DFT results

WZr3Si4 (Pm) was studied in GGA-PBE, where its volume of the conventional unit cell equals 133.9 Å³ and its number of atoms in the cell equals 8.
ordered Zn0.25Cd0.25Hg0.5Se0.25Te0.75 (Pmm2) was studied in PBEsol+D3, where its unit cell volume equals 244.8 Å³ and its number of atoms in the cell equals 8.
Within GGA-PBE, HfZrTi2Si4 (Pm) is found to have a unit-cell volume of 130.9 Å³ and a number of formula units Z of 1.
Within r2SCAN+rVV10, Bi3SbS6 (Pc) is found to have a unit-cell volume of 573.6 Å³, a number of atoms in the cell of 20 and a volume per atom of 28.68 Å³.
Within PET-OMat-S (machine-learned potential), BP (R-3m) is found to have a unit-cell volume (hexagonal axes) of 141.5 Å³ and a number of formula units Z of 6.
Within MACE-MPA-0 (machine-learned potential), ordered Zr0.5Ti0.5Si2 (F222) is found to have a volume of the conventional unit cell of 366.1 Å³, a number of atoms in the cell of 24 and a volume per atom of 15.26 Å³.
Within r2SCAN meta-GGA, V3GeN (Cmcm) is found to have a unit cell volume (Z = 4) of 234.6 Å³.
Au3Cu (Pm-3m) was studied in GGA-PBEsol, where its volume of the conventional unit cell (Z = 1) equals 62.60 Å³ and its volume per atom equals 15.65 Å³.